First-principles data

Within HSE06+SOC, ZnPt3O6 (Cmmm) is found to have a Seebeck coefficient along a at zero doping and T = 600 K of -1098 μV/K, a Seebeck coefficient along a at zero doping and T = 900 K of -824 μV/K, a thermopower S (undoped, b direction, 600 K) of -1083 μV/K, a thermopower S (undoped, b direction, 900 K) of -798 μV/K, a Sc (undoped, 600 K) of 824 μV/K and a Sc (undoped, 900 K) of 585 μV/K.
Within HSE06+SOC, monoclinic Sb3AsTe6 (No. 11) is found to have a 300 K undoped thermopower along the axis of third-highest σ of 17 μV/K, a 600 K undoped thermopower along the axis of third-highest σ of 38 μV/K and a 900 K undoped thermopower along the axis of third-highest σ of -44 μV/K.
rhombohedral InTe (No. 166) was studied in r²SCAN+SOC (remark: The undoped crystal's own electrons and holes change the coefficient by 10 μV/K or more up to 10¹⁸ per cm³ at 600 K and up to 10¹⁹ at 900 K, and the second set's often at heavier doping and lower temperature too. Those values hang on the gap, and on giving electrons and holes the same relaxation time. r2SCAN usually makes a gap too narrow. HSE06 gives these bands a gap of 0.84 eV), where its Seebeck coefficient along a at zero doping and T = 300 K equals -527 μV/K, its Seebeck coefficient along a at zero doping and T = 600 K equals -339 μV/K, its Seebeck coefficient along a at zero doping and T = 900 K equals -263 μV/K, its Sc (undoped, 300 K) equals 424 μV/K, its Sc (undoped, 600 K) equals 177 μV/K and its Sc (undoped, 900 K) equals 97 μV/K.
hexagonal SnCuY3S7 (No. 173) was studied in r²SCAN+SOC, where its Seebeck coefficient at zero doping and T = 900 K equals -741 μV/K.
Within r²SCAN+SOC, KBiP2S6 (P21) is found to have a Seebeck coefficient along the maximum-conductivity direction at zero doping and T = 900 K of -668 μV/K, a thermoelectric power of the undoped crystal along its second-best conducting axis at 900 K of -108 μV/K and a 900 K undoped thermopower along the axis of third-highest σ of 873 μV/K.
Within HSE06+SOC, orthorhombic Ga5Ca3 (No. 63) is found to have a Seebeck coefficient along a at zero doping and T = 300 K of 3 μV/K, a Seebeck coefficient along a at zero doping and T = 900 K of 13 μV/K and a thermopower S (undoped, b direction, 900 K) of 11 μV/K.
Within r²SCAN+SOC, monoclinic BeAs2 (No. 15) (remark: The undoped crystal's own electrons and holes change the coefficient by 10 μV/K or more up to 10¹⁸ per cm³ at 600 K and up to 10¹⁹ at 900 K, and the second set's often at heavier doping and lower temperature too. Those values hang on the gap, and on giving electrons and holes the same relaxation time. r2SCAN usually makes a gap too narrow. HSE06 gives these bands a gap of 0.92 eV) is found to have a Seebeck coefficient along the maximum-conductivity direction at zero doping and T = 300 K of 23 μV/K, a Seebeck coefficient along the maximum-conductivity direction at zero doping and T = 600 K of -39 μV/K, a Seebeck coefficient along the maximum-conductivity direction at zero doping and T = 900 K of -42 μV/K, a thermoelectric power of the undoped crystal along its second-best conducting axis at 300 K of 343 μV/K, a thermoelectric power of the undoped crystal along its second-best conducting axis at 600 K of 122 μV/K and a thermoelectric power of the undoped crystal along its second-best conducting axis at 900 K of 73 μV/K.
cubic NiP2 (No. 205) was studied in r²SCAN+SOC (remark: The undoped crystal's own electrons and holes change the coefficient by 10 μV/K or more up to 10²⁰ per cm³ at 300 K, up to 10²⁰ at 600 K and up to 10²¹ at 900 K, and the second set's often at heavier doping and lower temperature too. Those values hang on the overlap, and on giving electrons and holes the same relaxation time. r2SCAN can close a real gap. HSE06 gives these bands no gap), where its Seebeck coefficient at zero doping and T = 300 K equals 86 μV/K, its Seebeck coefficient at zero doping and T = 600 K equals 100 μV/K and its Seebeck coefficient at zero doping and T = 900 K equals 101 μV/K.
Within HSE06+SOC, orthorhombic AlAuTe2 (No. 72) is found to have a Seebeck coefficient along a at zero doping and T = 900 K of -603 μV/K, a thermopower S (undoped, b direction, 900 K) of -12 μV/K and a Sc (undoped, 900 K) of 0 μV/K.
Within HSE06+SOC, rhombohedral Rh4MgCu2S8 (No. 166) is found to have a Seebeck coefficient along a at zero doping and T = 600 K of -544 μV/K, a Seebeck coefficient along a at zero doping and T = 900 K of -402 μV/K, a Sc (undoped, 600 K) of -683 μV/K and a Sc (undoped, 900 K) of -476 μV/K.
Within HSE06+SOC, orthorhombic ScCuBaTeSe2 (No. 63) is found to have a Seebeck coefficient along a at zero doping and T = 600 K of 142 μV/K, a Seebeck coefficient along a at zero doping and T = 900 K of 58 μV/K, a thermopower S (undoped, b direction, 600 K) of -389 μV/K, a thermopower S (undoped, b direction, 900 K) of -349 μV/K, a Sc (undoped, 600 K) of 448 μV/K and a Sc (undoped, 900 K) of 335 μV/K.
Cd4Te2SeS (I-42m) was studied in r²SCAN+SOC (remark: The undoped crystal's own electrons and holes change the coefficient by 10 μV/K or more up to 10¹⁸ per cm³ at 900 K, and the second set's often at heavier doping and lower temperature too. Those values hang on the gap, and on giving electrons and holes the same relaxation time. r2SCAN usually makes a gap too narrow. HSE06 gives these bands a gap of 1.16 eV), where its Seebeck coefficient at zero doping and T = 600 K equals -477 μV/K and its Seebeck coefficient at zero doping and T = 900 K equals -324 μV/K.